First-principles data

Ge3W4S11 in No. 147, start: r²SCAN, carriers: holes by G0W0@r²SCAN → minimum directional hole effective mass (G₀W₀) 0.55 m₀, assured valence-band density of states effective mass in the G0W0 approximation 3.48 m₀, hole complexity factor (G0W0) 8.8, assured G₀W₀ valence-band complexity factor 8.8